{"compound": "europium magnesium hydride (Eu2Mg3H10)", "space_group": "C2/m", "method": "r²SCAN", "magnetisation [T]": 0.99}
{"compound": "C2H18MnN2O12S2", "space_group": "P-1", "method": "r²SCAN+U+rVV10", "magnetisation [T]": 0.19}
{"compound": "FeAmI6", "space_group": "C2/m", "method": "r²SCAN+U+rVV10", "magnetisation [T]": 0.037, "spin polarisation at Fermi level [%]": 100}
{"compound": "Cs4PuF10", "space_group": "C2/m", "method": "r²SCAN+U", "magnetisation [T]": 0.14}
{"compound": "RbK4Ag3F12", "space_group": "Im-3", "method": "r²SCAN", "magnetisation [T]": 0.062, "spin polarisation at Fermi level [%]": 100}
{"compound": "chromium niobium oxide (Cr3Nb6O11)", "space_group": "P-3m1", "method": "r²SCAN+U", "magnetisation [T]": 0.22, "spin polarisation at Fermi level [%]": 49}
{"compound": "rubidium europium iodide (RbEuI3)", "space_group": "Cmcm", "method": "r²SCAN+rVV10", "magnetisation [T]": 0.38}
{"compound": "rubidium copper iron selenide (Rb2CuFeSe4)", "space_group": "Fddd", "method": "r²SCAN+rVV10", "magnetisation [T]": 0.16, "spin polarisation at Fermi level [%]": 100}
{"compound": "Fe2Rh3Cu intermetallic", "space_group": "P-3m1", "method": "r²SCAN", "magnetisation [T]": 1.39, "spin polarisation at Fermi level [%]": -63}
{"compound": "zirconium cobalt germanide (Zr4Co3Ge)", "space_group": "Pm", "method": "r²SCAN", "magnetisation [T]": 0.050, "spin polarisation at Fermi level [%]": -8}
{"compound": "AcCoPH", "space_group": "P4/nmm", "method": "r²SCAN", "magnetisation [T]": 0.13, "spin polarisation at Fermi level [%]": 5}
{"compound": "Sc8Ag", "space_group": "I4/mmm", "method": "r²SCAN", "magnetisation [T]": 0.088, "spin polarisation at Fermi level [%]": 32}
{"compound": "Na2U3S8", "space_group": "C2/m", "method": "r²SCAN+rVV10", "magnetisation [T]": 0.066}
{"compound": "Sc2Ni8P", "space_group": "Amm2", "method": "r²SCAN", "magnetisation [T]": 0.097, "spin polarisation at Fermi level [%]": -17}
{"compound": "chromium manganese zinc carbide (Cr4Mn2Zn3C3)", "space_group": "C2/c", "method": "r²SCAN", "magnetisation [T]": 0.48, "spin polarisation at Fermi level [%]": 57}
{"compound": "sodium barium chromium fluoride (NaBaCrF6)", "space_group": "P312", "method": "r²SCAN+U", "magnetisation [T]": 0.24}
{"compound": "bismuth oxide (Bi13O20)", "space_group": "I23", "method": "r²SCAN", "magnetisation [T]": 0.021}
{"compound": "cesium cerium protactinium selenide (Cs2Ce2PaSe6)", "space_group": "C2/m", "method": "r²SCAN+rVV10", "magnetisation [T]": 0.028}
{"compound": "Zr2Co15Ni2", "space_group": "R-3m", "method": "r²SCAN", "magnetisation [T]": 1.29, "spin polarisation at Fermi level [%]": -55}
{"compound": "CoNi intermetallic", "space_group": "C2", "experiment": "Co0.5Ni0.5 (alloy, Fm-3m): saturation moment per atom = 1.14 μB", "method": "r²SCAN", "magnetisation [T]": 1.41, "spin polarisation at Fermi level [%]": -71}
{"compound": "sodium cerium neptunium telluride (Na3Ce2NpTe6)", "space_group": "C2/m", "method": "r²SCAN+rVV10", "magnetisation [T]": 0.18}
{"compound": "CeZnSbO", "space_group": "P4/nmm", "method": "r²SCAN", "magnetisation [T]": 0.14, "spin polarisation at Fermi level [%]": 84}
{"compound": "ordered Sr0.75Ca0.25", "space_group": "I4/mmm", "method": "r²SCAN", "magnetisation [T]": 0.040, "spin polarisation at Fermi level [%]": -20}
{"compound": "VFe2Pd6", "space_group": "C2/m", "method": "r²SCAN", "magnetisation [T]": 0.48, "spin polarisation at Fermi level [%]": -63}
{"compound": "KCaMoCl6", "space_group": "P-31c", "method": "r²SCAN+U+rVV10", "magnetisation [T]": 0.13}
{"compound": "Sc2Co5SiB2", "space_group": "P4/mbm", "method": "r²SCAN", "magnetisation [T]": 0.12, "spin polarisation at Fermi level [%]": 52}
{"compound": "MnAu8In2 intermetallic", "space_group": "Immm", "method": "r²SCAN", "magnetisation [T]": 0.26, "spin polarisation at Fermi level [%]": -2}
{"compound": "VIrPt2 intermetallic", "space_group": "P4/mmm", "method": "r²SCAN", "magnetisation [T]": 0.19, "spin polarisation at Fermi level [%]": 41}
{"compound": "yttrium iron carbide (Y2Fe17C2)", "space_group": "C2/m", "method": "r²SCAN", "magnetisation [T]": 1.81, "spin polarisation at Fermi level [%]": 19}
{"compound": "manganese chromium oxide (MnCrO4)", "space_group": "P2/c", "experiment": "Mn0.5Cr0.5O2 (alloy, orthorhombically distorted rutile, CaCl2 type, Pnnm): saturation moment per atom = 0.107 μB", "method": "r²SCAN+U", "magnetisation [T]": 1.05, "spin polarisation at Fermi level [%]": 100}
{"compound": "Ba2NiO4", "space_group": "I4/mmm", "method": "r²SCAN", "magnetisation [T]": 0.085, "spin polarisation at Fermi level [%]": -65}
{"compound": "rubidium cerium plutonium telluride (Rb4Ce3PuTe8)", "space_group": "R-3m", "method": "r²SCAN+rVV10", "magnetisation [T]": 0.074}